First-principles data

ZnBeTe2 (space group Pmn21) (at 300 K) was studied in r2SCAN+rVV10, where its phonon frequency below which 50% of the heat is carried for a grain size of 100 nm equals 67 cm⁻¹ and its phonon frequency below which 90% of the heat is carried for a grain size of 100 nm equals 115 cm⁻¹.

Within r2SCAN+U, CuCoO3 (space group R-3, rhombohedral) (at 600 kelvin) is found to have a phonon frequency below which 50% of the heat is carried for a grain size of 100 nm of 134 cm⁻¹ and a phonon frequency below which 90% of the heat is carried for a grain size of 100 nm of 265 cm⁻¹.

Bi2NiMnO6 (space group C2/c, monoclinic) (at 300 kelvin) was studied in r2SCAN+U, where its phonon frequency below which 50% of the heat is carried for a grain size of 100 nm equals 59 cm⁻¹ and its phonon frequency below which 90% of the heat is carried for a grain size of 100 nm equals 232 cm⁻¹.

orthorhombic CaHfO3 (space group Pnma, orthorhombic) (at 300 kelvin) was studied in r2SCAN meta-GGA, where its phonon frequency below which 50% of the heat is carried for a grain size of 100 nm equals 82 cm⁻¹ and its phonon frequency below which 90% of the heat is carried for a grain size of 100 nm equals 326 cm⁻¹.

Within r2SCAN+rVV10, matlockite-type BiOBr (at 300 kelvin) is found to have a phonon frequency below which 50% of the heat is carried for a grain size of 100 nm of 57 cm⁻¹ and a phonon frequency below which 90% of the heat is carried for a grain size of 100 nm of 304 cm⁻¹.

K2PdAs2 (space group Cmcm, orthorhombic) (at 300 kelvin) was studied in r2SCAN+rVV10, where its phonon frequency below which 50% of the heat is carried for a grain size of 100 nm equals 33 cm⁻¹ and its phonon frequency below which 90% of the heat is carried for a grain size of 100 nm equals 98 cm⁻¹.

Sr3Bi2Te2S4 (space group R-3m, rhombohedral) (at 600 kelvin) was studied in r2SCAN+rVV10, where its phonon frequency below which 50% of the heat is carried for a grain size of 100 nm equals 42 cm⁻¹ and its phonon frequency below which 90% of the heat is carried for a grain size of 100 nm equals 120 cm⁻¹.

TlSmTe2 (space group R-3m) (at 300 K) was studied in r2SCAN+rVV10, where its phonon frequency below which 50% of the heat is carried for a grain size of 100 nm equals 32 cm⁻¹ and its phonon frequency below which 90% of the heat is carried for a grain size of 100 nm equals 117 cm⁻¹.

Within r2SCAN meta-GGA, double perovskite Sr2GdNbO6 (at 300 kelvin) is found to have a phonon frequency below which 50% of the heat is carried for a grain size of 100 nm of 69 cm⁻¹ and a phonon frequency below which 90% of the heat is carried for a grain size of 100 nm of 212 cm⁻¹.

Within r2SCAN meta-GGA, calcite-type GaBO3 (space group R-3c) (at 600 K) is found to have a phonon frequency below which 50% of the heat is carried for a grain size of 100 nm of 141 cm⁻¹ and a phonon frequency below which 90% of the heat is carried for a grain size of 100 nm of 363 cm⁻¹.

CuCo4GaSe8 (space group F-43m, cubic) (at 600 kelvin) was studied in r2SCAN meta-GGA, where its phonon frequency below which 50% of the heat is carried for a grain size of 100 nm equals 62 cm⁻¹ and its phonon frequency below which 90% of the heat is carried for a grain size of 100 nm equals 136 cm⁻¹.

Cs2Ti(IO3)6 (space group R-3, rhombohedral) (at 300 kelvin) was studied in r2SCAN meta-GGA, where its phonon frequency below which 50% of the heat is carried for a grain size of 100 nm equals 36 cm⁻¹ and its phonon frequency below which 90% of the heat is carried for a grain size of 100 nm equals 232 cm⁻¹.

Within r2SCAN+rVV10, CsDyCdSe3 (space group Cmcm) (at 300 K) is found to have a phonon frequency below which 50% of the heat is carried for a grain size of 100 nm of 44 cm⁻¹ and a phonon frequency below which 90% of the heat is carried for a grain size of 100 nm of 126 cm⁻¹.

Within r2SCAN meta-GGA, Li4PbO4 (space group Cmcm) (at 300 K) is found to have a phonon frequency below which 50% of the heat is carried for a grain size of 100 nm of 70 cm⁻¹ and a phonon frequency below which 90% of the heat is carried for a grain size of 100 nm of 307 cm⁻¹.

CuO (space group I4/m) (at 300 K) was studied in r2SCAN meta-GGA, where its phonon frequency below which 50% of the heat is carried for a grain size of 100 nm equals 101 cm⁻¹ and its phonon frequency below which 90% of the heat is carried for a grain size of 100 nm equals 242 cm⁻¹.

Within r2SCAN meta-GGA, Ba2NiN2 (space group I4/mmm, tetragonal) (at 300 kelvin) is found to have a phonon frequency below which 50% of the heat is carried for a grain size of 100 nm of 64 cm⁻¹ and a phonon frequency below which 90% of the heat is carried for a grain size of 100 nm of 153 cm⁻¹.

KEuSiS4 (space group P2_1, monoclinic) (at 300 kelvin) was studied in r2SCAN meta-GGA, where its phonon frequency below which 50% of the heat is carried for a grain size of 100 nm equals 33 cm⁻¹ and its phonon frequency below which 90% of the heat is carried for a grain size of 100 nm equals 71 cm⁻¹.

Within r2SCAN+U, ZnNiO2 (space group R-3m, rhombohedral) (at 300 kelvin) is found to have a phonon frequency below which 50% of the heat is carried for a grain size of 100 nm of 127 cm⁻¹ and a phonon frequency below which 90% of the heat is carried for a grain size of 100 nm of 289 cm⁻¹.

Within r2SCAN meta-GGA, Al5As2PSe3 (space group Pmm2) (at 300 K) is found to have a phonon frequency below which 50% of the heat is carried for a grain size of 100 nm of 83 cm⁻¹ and a phonon frequency below which 90% of the heat is carried for a grain size of 100 nm of 152 cm⁻¹.

Within r2SCAN+rVV10, Ga5P3Te3 (space group Pmm2) (at 600 K) is found to have a phonon frequency below which 50% of the heat is carried for a grain size of 100 nm of 60 cm⁻¹ and a phonon frequency below which 90% of the heat is carried for a grain size of 100 nm of 123 cm⁻¹.

K2HgO2 (space group I4/mmm, tetragonal) (at 300 kelvin) was studied in r2SCAN meta-GGA, where its phonon frequency below which 50% of the heat is carried for a grain size of 100 nm equals 47 cm⁻¹ and its phonon frequency below which 90% of the heat is carried for a grain size of 100 nm equals 157 cm⁻¹.

Ag2HgSnTe3S (space group Cm, monoclinic) (at 300 kelvin) was studied in r2SCAN+rVV10, where its phonon frequency below which 50% of the heat is carried for a grain size of 100 nm equals 19 cm⁻¹ and its phonon frequency below which 90% of the heat is carried for a grain size of 100 nm equals 70 cm⁻¹.

Within r2SCAN+rVV10, CuAuIn2Te4 (space group I-42m, tetragonal) (at 300 kelvin) is found to have a phonon frequency below which 50% of the heat is carried for a grain size of 100 nm of 44 cm⁻¹ and a phonon frequency below which 90% of the heat is carried for a grain size of 100 nm of 74 cm⁻¹.

Mg5CdO6 (space group C2/m, monoclinic) (at 300 kelvin) was studied in r2SCAN meta-GGA, where its phonon frequency below which 50% of the heat is carried for a grain size of 100 nm equals 123 cm⁻¹ and its phonon frequency below which 90% of the heat is carried for a grain size of 100 nm equals 362 cm⁻¹.